SbVS$_4$ (No. 12) by PBEsol+DMFT => electronic specific-heat coefficient γ 29.988 mJ/(mol K²)
Ti$_3$NbN$_4$ (No. 139) by r2SCAN, harmonic, at constant volume => C$_V$(298 K) from r2SCAN harmonic phonons 151.2 J/(mol K)
Sr$_3$Ga$_3$Ge$_2$NbO$_{14}$ (No. 150) by r2SCAN meta-GGA => S$_{vib}$(50 K) 37 J/(mol K), S$_{vib}$(100 K) 133 J/(mol K), S$_{vib}$(200 K) 327 J/(mol K), S$_{vib}$(298 K) 483 J/(mol K), S$_{vib}$(600 K) 826 J/(mol K), S$_{vib}$(1000 K) 1104 J/(mol K)
NiRh$_4$Ga$_3$ (No. 166) by r2SCAN meta-GGA => energy above hull (E$_{hull}$) 0.0 meV/atom, atomization energy per atom 4.96 eV/atom, DOS(E$_F$) 0.50 per eV per atom, Sommerfeld parameter γ from the bare DOS at E$_F$ 9.44 mJ/(mol K²), density 10.65 g/cm^3
SrPtGa (No. 194) by r2SCAN meta-GGA => energy above hull (E$_{hull}$) 22 meV/atom, atomization energy per atom 4.34 eV/atom, DOS(E$_F$) 0.57 per eV per atom, Sommerfeld parameter γ from the bare DOS at E$_F$ 3.99 mJ/(mol K²), density 8.09 g/cm^3, ΔH$_f$ (incl. SOC) -0.873 eV/atom
Ag$_3$Sn with 4/18 substitution of Ag atoms by Cu and 2/6 substitution of Sn atoms by In by r2SCAN meta-GGA => relative formation volume ΔV$_f$/V$_{elements}$ -6.01 %, enthalpy of formation from the elements 0.0117 eV/atom, E$_{hull}$ (compound itself excluded from the hull) 0.0442 eV/atom
LaNi$_2$GeP (No. 129) by r2SCAN meta-GGA => energy above hull (E$_{hull}$) 0.0 meV/atom, atomization energy per atom 5.02 eV/atom, DOS(E$_F$) 0.48 per eV per atom, Sommerfeld parameter γ from the bare DOS at E$_F$ 5.65 mJ/(mol K²), density 7.46 g/cm^3
RhAl$_6$Ge$_2$ (No. 189) by PBEsol+DMFT => electronic specific-heat coefficient γ 4.086 mJ/(mol K²)
LiMgPtGe (F-43m) by r2SCAN meta-GGA => energy above hull (E$_{hull}$) 0.0 meV/atom, atomization energy per atom 3.86 eV/atom, DOS(E$_F$) 0.28 per eV per atom, Sommerfeld parameter γ from the bare DOS at E$_F$ 2.68 mJ/(mol K²), density 8.35 g/cm^3, ΔH$_f$ (incl. SOC) -0.634 eV/atom
As3P (Cmcm) by r2SCAN meta-GGA => atomization energy per atom 2.92 eV/atom, DOS(E$_F$) 0.07 per eV per atom, Sommerfeld parameter γ from the bare DOS at E$_F$ 0.64 mJ/(mol K²), density 5.08 g/cm^3
trititanium aluminide (Ti$_3$Al) (No. 139) by r2SCAN meta-GGA => lowest optical phonon frequency at Γ (imaginary shown as negative) 193.3 cm-1, direction-averaged CLTE at room temperature 7.823 ppm/°C, Grüneisen constant γ at room temperature 1.199, C$_p$ at room temperature 93.84 J/(mol K), S at 298.15 K 105.16 J/(mol K) [experiment: Ti3Al (P63/mmc): linear thermal expansion coefficient = 12 10⁻⁶/K (296 to 1273 K)]
a-Hf$_{0.67}$Si$_{0.28}$Al$_{0.05}$O$_{0.79}$N$_{0.79}$ by r2SCAN+rVV10 (remark: a learned potential made the glass) => vibrational entropy at room temperature 2.16 k_B per atom, ZPE 80.0 meV/atom
Mo$_2$Pt$_2$Se$_5$Te$_3$ (No. 156) by PBEsol+DMFT => electronic specific-heat coefficient γ 19.13 mJ/(mol K²)
AgInP2Se6 (P-31c) by r2SCAN+rVV10 => heat capacity C$_v$ at 50 K 100 J/(mol K), heat capacity C$_v$ at 100 K 164 J/(mol K), heat capacity C$_v$ at 200 K 212 J/(mol K), heat capacity C$_v$ at 298 K 230 J/(mol K), heat capacity C$_v$ at 600 K 244 J/(mol K), heat capacity C$_v$ at 1000 K 247 J/(mol K)
B2 caesium iodide (CsI), at a pressure of 1 GPa by DFT-LDA => direction-averaged CLTE at room temperature 28.81 ppm/°C, Grüneisen constant γ at room temperature 1.888, C$_p$ at room temperature 51.92 J/(mol K), S at 298.15 K 112.42 J/(mol K) [experiment: CsI (B2, Pm-3m) at ambient pressure: heat capacity = 52.6 J/(mol K) (298.15 K); CsI (Pm-3m) at ambient pressure: Grüneisen parameter = 1.94; CsI (cubic, Pm-3m) at ambient pressure: linear thermal expansion coefficient = 50 10⁻⁶/K (single crystal), standard entropy = 123 J/(mol K)]
zirconium monoboride (ZrB) (No. 63) by r2SCAN meta-GGA => lowest optical phonon frequency at Γ (imaginary shown as negative) 216.1 cm-1, direction-averaged CLTE at room temperature 6.185 ppm/°C, Grüneisen constant γ at room temperature 1.310, C$_p$ at room temperature 40.28 J/(mol K), S at 298.15 K 38.82 J/(mol K)
CaCo$_5$ (No. 191) by PBEsol+DMFT => electronic specific-heat coefficient γ 118.14 mJ/(mol K²)
silver gallium ditelluride (AgGaTe$_2$) (No. 115) by r2SCAN+rVV10 => heat capacity C$_v$ at 50 K 48.0 J/(mol K), heat capacity C$_v$ at 100 K 77.2 J/(mol K), heat capacity C$_v$ at 200 K 92.8 J/(mol K), heat capacity C$_v$ at 298 K 96.4 J/(mol K), heat capacity C$_v$ at 600 K 98.8 J/(mol K), heat capacity C$_v$ at 1000 K 99.6 J/(mol K)
Y5Ir4Si14 (P21/c) by r2SCAN meta-GGA => energy above hull (E$_{hull}$) 0.0 meV/atom, atomization energy per atom 5.79 eV/atom, DOS(E$_F$) 0.34 per eV per atom, Sommerfeld parameter γ from the bare DOS at E$_F$ 18.2 mJ/(mol K²), density 6.69 g/cm^3, ΔH$_f$ (incl. SOC) -0.805 eV/atom
BiMg$_2$O$_4$ (No. 227) by HSE06, harmonic => vibrational entropy at 298 K (HSE06) 137.2 J/(mol K), HSE06 ratio of the top to the bottom of the first phonon gap (1 if gapless) 1.04, ω$_{max}$(Γ) (HSE06, no LO-TO splitting) 636 cm-1, largest imaginary phonon frequency (HSE06, given as negative, 0 if none) 0 cm-1, lowest HSE06 optical phonon frequency at Γ (negative if imaginary) 96 cm-1, mean phonon wavenumber at the HSE06 level 330.6 cm-1
NiPd$_2$O$_4$ (No. 65) by PBEsol+DMFT => electronic specific-heat coefficient γ 42.189 mJ/(mol K²)
iridium(IV) oxide (IrO$_2$) (No. 205) by PET-OMAD-S (machine-learned potential) => lowest optical phonon frequency at Γ (imaginary shown as negative) 191.8 cm-1, direction-averaged CLTE at room temperature 4.720 ppm/°C, Grüneisen constant γ at room temperature 1.478, C$_p$ at room temperature 52.14 J/(mol K), S at 298.15 K 44.76 J/(mol K) [experiment: IrO2 (P42/mnm): linear thermal expansion coefficient = 3.8 10⁻⁶/K (in the basal plane, 300 K), heat capacity = 57.32 J/(mol K) (298 K); IrO2 (tetragonal, P42/mnm): standard entropy = 51 J/(mol K) (298 K)]
TiCo$_4$Ge$_3$ (No. 139), at a pressure of 9 GPa by PBEsol+DMFT => electronic specific-heat coefficient γ 42.128 mJ/(mol K²)
Ir7Ru (P-6m2) by PET-OMAD-S (machine-learned potential) => direction-averaged CLTE at room temperature 7.783 ppm/°C, Grüneisen constant γ at room temperature 2.965, C$_p$ at room temperature 194.40 J/(mol K), S at 298.15 K 273.28 J/(mol K)
Ca$_2$Ni$_4$ZnSb$_3$ (No. 115) by r2SCAN meta-GGA => energy above hull (E$_{hull}$) 17 meV/atom, atomization energy per atom 3.72 eV/atom, DOS(E$_F$) 0.50 per eV per atom, Sommerfeld parameter γ from the bare DOS at E$_F$ 11.8 mJ/(mol K²), density 6.65 g/cm^3, ΔH$_f$ (incl. SOC) -0.531 eV/atom
Hg$_3$CdS$_4$ (No. 31) by r2SCAN+rVV10 => S$_{vib}$(50 K) 91.2 J/(mol K), S$_{vib}$(100 K) 164.0 J/(mol K), S$_{vib}$(200 K) 270.4 J/(mol K), S$_{vib}$(298 K) 343.2 J/(mol K), S$_{vib}$(600 K) 477.6 J/(mol K), S$_{vib}$(1000 K) 578.4 J/(mol K)
Sc$_3$Ir$_2$PdSn$_3$ (No. 189) by r2SCAN meta-GGA => energy above hull (E$_{hull}$) 0.0 meV/atom, atomization energy per atom 5.35 eV/atom, DOS(E$_F$) 0.18 per eV per atom, Sommerfeld parameter γ from the bare DOS at E$_F$ 3.96 mJ/(mol K²), density 9.67 g/cm^3, ΔH$_f$ (incl. SOC) -0.874 eV/atom
Fe$_3$Co$_2$ (No. 123) by r2SCAN meta-GGA => energy above hull (E$_{hull}$) 4 meV/atom, atomization energy per atom 4.88 eV/atom, DOS(E$_F$) 0.34 per eV per atom, Sommerfeld parameter γ from the bare DOS at E$_F$ 4.05 mJ/(mol K²), density 8.26 g/cm^3
SrTiGe (P4/nmm), on the lattice of SrMnGe by PBEsol+DMFT => electronic specific-heat coefficient γ 16.710 mJ/(mol K²)
CoRh$_2$ (No. 164) by r2SCAN meta-GGA => energy above hull (E$_{hull}$) 55 meV/atom, atomization energy per atom 5.17 eV/atom, DOS(E$_F$) 1.18 per eV per atom, Sommerfeld parameter γ from the bare DOS at E$_F$ 8.34 mJ/(mol K²), density 11.29 g/cm^3
alpha-titanium (Ti) by PBEsol+DMFT => electronic specific-heat coefficient γ 2.686 mJ/(mol K²) [experiment: Sommerfeld coefficient = 3.32 mJ/(mol K²) (hcp)]
MgFeGe$_4$ (No. 140) by r2SCAN meta-GGA => energy above hull (E$_{hull}$) 192 meV/atom, atomization energy per atom 3.56 eV/atom, DOS(E$_F$) 0.19 per eV per atom, Sommerfeld parameter γ from the bare DOS at E$_F$ 2.64 mJ/(mol K²), density 6.24 g/cm^3